When Zn4SSe2Te in I-42m is calculated with r²SCAN+rVV10+SOC, the unit cell volume is 366.5 Å³, the number of formula units Z is 2 and the volume per atom is 22.91 Å³. We ran HSE06+D3 on CsDyZnTe3 in Cmcm and found that its unit cell volume (Z = 4) is 804.5 Å³ and its volume per atom is 33.52 Å³. When Ni6PdFe2 in C2/m, #12 is calculated with DFT (PBEsol), the conventional cell volume is 199.9 Å³ and the number of formula units Z is 2. We ran LAK on diamond-structure Pb in Fd-3m and found that its cell volume (8 atoms) is 372.2 Å³. We ran hybrid DFT (HSE06) on AlScF6 in Fm-3m, #225 and found that its unit cell volume (32 atoms) is 445.1 Å³. When InGaY2N4 in R3m is calculated with DFT (PBEsol), the cell volume (hexagonal axes) is 375.0 Å³ and the number of formula units Z is 3. When ordered In0.5Al0.5As in Pmn2_1, #31 is calculated with PBE+D3(BJ), the volume of the unit cell (8 atoms) is 206.6 Å³ and the volume per atom is 25.82 Å³. We ran BEEF-vdW on AuMoZr2 in Fm-3m, #225 and found that its volume of the conventional unit cell is 311.2 Å³, its number of formula units Z is 4 and its volume per atom is 19.45 Å³. We ran r²SCAN+U on Cu3YBa2O6F in Pmmm, #47 and found that its cell volume is 178.4 Å³ and its number of atoms in the cell is 13. We ran DFT (PBEsol) on Au2Cu4Pd in P-4m2, #115 and found that its cell volume V (7 atoms) is 100.9 Å³ and its volume per atom is 14.41 Å³. When Ti3ZrS8 in R-3m, #166 is calculated with DFT (r2SCAN), the volume of the conventional unit cell (hexagonal axes) is 746.1 Å³, the number of formula units Z is 3 and the volume per atom is 20.72 Å³. We ran DFT (r2SCAN) on Fe2SbO6 in C2/m and found that its unit cell volume (Z = 2) is 206.8 Å³. We ran DFT-LDA on AlZn2PdLa in Imm2, #44 and found that its volume of the unit cell is 185.3 Å³, its number of atoms in the cell is 10 and its volume per atom is 18.53 Å³. When V3Zr3C in Fd-3m, #227 is calculated with DFT (r2SCAN), the cell volume (112 atoms) is 1861 Å³. When AgZnGa2 in Cmcm is calculated with r²SCAN+SOC, the unit-cell volume is 282.4 Å³ and the number of atoms in the cell is 16. When TlCu3Ga4O12 in C2/m is calculated with DFT (r2SCAN), the unit cell volume is 460.4 Å³, the number of formula units Z is 2 and the volume per atom is 11.51 Å³. When Nb3Au4 in I4/mmm is calculated with DFT (PBEsol), the unit cell volume (14 atoms) is 240.0 Å³. When MoV2 in P-3m1, #164 is calculated with DFT (r2SCAN), the volume of the unit cell (Z = 1) is 42.00 Å³. When HgZn2S3 in I2_12_12_1, #24 is calculated with DFT (r2SCAN), the volume of the conventional unit cell (24 atoms) is 466.0 Å³. We ran BLYP on B2 RuHf and found that its unit cell volume is 35.43 Å³, its number of formula units Z is 1 and its volume per atom is 17.72 Å³. We ran DFT (PBEsol) on Zn2Cd2MgTe5 in I-4m2, #119 and found that its volume of the unit cell is 628.0 Å³, its number of formula units Z is 2 and its volume per atom is 31.40 Å³. We ran DFT (PBE) on TiZrHf2O8 in Pmm2, #25 and found that its cell volume V is 132.5 Å³ and its number of formula units Z is 1. We ran DFT (PBEsol) on ZnCoCa2O2Se2 in P3m1, #156 (remark: not the ground state) and found that its cell volume V (8 atoms) is 142.2 Å³. When Ga2InPAs2 in Cm, #8 is calculated with DFT (PBEsol), the unit cell volume is 281.6 Å³, the number of formula units Z is 2 and the volume per atom is 23.47 Å³. We ran DFT (PBEsol) on Ce2SeH4 in R-3m, #166 and found that its unit-cell volume (hexagonal axes, 21 atoms) is 282.8 Å³ and its volume per atom is 13.47 Å³. When PdCo3 in P6_3/mmc, #194 is calculated with DFT (r2SCAN), the conventional cell volume is 95.12 Å³ and the number of formula units Z is 2. When Ca2Cs2SbAs in P4mm, #99 is calculated with PET-MAD-S 1.6 (machine-learned potential), the cell volume is 240.9 Å³ and the number of formula units Z is 1. When Bi3Y2Ca3 in P6_3/mcm, #193 is calculated with r²SCAN+rVV10, the unit-cell volume (Z = 2) is 491.5 Å³. When InGaPSb in Pmn21 is calculated with DFT (r2SCAN), the unit cell volume (8 atoms) is 215.2 Å³ and the volume per atom is 26.90 Å³. We ran DFT (r2SCAN) on Ag4Mg2Ba in I4/mmm, #139 and found that its volume of the conventional unit cell (Z = 2) is 312.6 Å³ and its volume per atom is 22.33 Å³. We ran rev-vdW-DF2 on Ta2VSnSe8 in P3m1 and found that its cell volume V (12 atoms) is 273.9 Å³. We ran r²SCAN+rVV10 on In4CdHgSe8 in F-43m, #216 and found that its unit cell volume is 1481 Å³, its number of formula units Z is 4 and its volume per atom is 26.44 Å³.